Simulation summary

- 18R-zinc sulphide: LDA unit cell volume (hexagonal axes, Z = 18) 682.4 Å³
- Sr2AgTl in #11: BEEF-vdW unit cell volume (8 atoms) 289.3 Å³
- Ba3Ho2O5Cl2 in I4/mmm: r²SCAN unit cell volume 482.2 Å³, number of atoms in the cell 24
- ZnSn(BO3)2 in #148: r2SCAN+rVV10 unit cell volume (hexagonal axes, 30 atoms) 286.5 Å³
- AgNi2Al3 in #10: PBEsol unit cell volume 79.76 Å³, number of formula units Z 1
- CaMg2Sb2 in P-3m1: SG4 unit cell volume (Z = 1) 138.7 Å³, volume per atom 27.74 Å³
- YZnPO in #166: PBEsol unit cell volume (hexagonal axes) 383.8 Å³, number of formula units Z 6, volume per atom 15.99 Å³
- Mn3Re3Cd2Ge4 in Cmmm: r²SCAN unit cell volume (Z = 2) 424.3 Å³
- Zr6BSn2 in #189: PET-OMat-S (machine-learned potential) unit cell volume (9 atoms) 188.3 Å³
- Mn5Si3O12 in #230: r2SCAN+rVV10 unit cell volume 1630 Å³, number of formula units Z 8, volume per atom 10.19 Å³
- SrIrAuGa2 in #129: r²SCAN unit cell volume 202.4 Å³, number of atoms in the cell 10
- A15 Ti3Ir: r²SCAN unit cell volume 125.3 Å³, number of formula units Z 2